Computed values

ordered Cd$_{0.25}$Zn$_{0.75}$S (space group I$\bar{4}$2m) was studied in r²SCAN+rVV10, where its shear modulus μ equals 29 GPa and its E equals 77 GPa.
Within r²SCAN with HSE06 band edges, Nb on Hf's site in Hf7TiO16 (space group P1) (site 1a at 0.48 0.48 0.5) (remark: further charges may be stable) is found to have an unpaired-spin count for q = +1 of 0.00 and an unpaired-spin count for q = 0 of 1.
Within r²SCAN with HSE06 band edges, lithium substituting for magnesium in MgSSeZn (space group R3m) (remark: further charges may be stable) is found to have a zero-phonon line for electron capture in charge state 0 of 2.45 eV, an E$_{rel}$ (e⁻ capture at q = 0) of 0.67 eV, an average phonon energy ⟨ħω⟩ for electron trapping at a defect of charge 0 of 24 meV, a lower bound on the HR factor for electron capture at charge 0 of 28.5, a classical electron capture barrier for charge state 0 of 1.18 eV and an emission peak energy for radiative electron capture in charge state 0 of 1.78 eV.
Within r2SCAN, Cu$_{4}$GePd (space group C2/m) is found to have an occupation n_4p per Ge atom of 3.3 and an E$_{F}$-referenced center of mass of the occupied Ge 4p partial DOS of -4.48 eV.
Within v2-sregTM, CoMnRu$_{4}$Sb$_{2}$ (space group P4/mmm) (2 + 2 superlattice) (remark: not the ground state) is found to have a net magnetization of 0.8 Bohr magnetons per atom.
Within r²SCAN+rVV10 shifted to the HSE06 gap, C$_{3}$H$_{5}$NO$_{2}$SZn (space group P2$_{1}$2$_{1}$2$_{1}$) is found to have an optical absorption edge at 1 μm⁻¹ (direct transitions only) of 5.69 eV, a calculated onset energy in excess of the band gap E$_{g}$ of 0.06 eV, an optical absorption edge at 10 μm⁻¹ (direct transitions only) of 5.91 eV, an optical absorption coefficient for vertical transitions at a wavelength of 589 nm of 0.00 per μm and a theoretical maximum power conversion efficiency of a 0.5 μm thick solar cell from direct absorption of 0.0 %.
Within r²SCAN+rVV10, Se$_{3}$Zr (space group P2$_{1}$/m) is found to have an electric field gradient V$_{zz}$ at Zr of 0.74 ×10²¹ V/m², a quadrupole asymmetry parameter for zirconium of 0.74, a Zr NQCC (absolute value) of 3.17 MHz and a highest zero-field quadrupole resonance frequency of the Zr nuclei of 0.874 MHz.
C8H12N2O6 (space group P21/c) was studied in r²SCAN+rVV10, where its electric field gradient V$_{zz}$ at N equals -6.98 ×10²¹ V/m², its quadrupole asymmetry parameter for nitrogen equals 0.50, its N NQCC (absolute value) equals 3.45 MHz and its highest zero-field quadrupole resonance frequency of the N nuclei equals 3.02 MHz.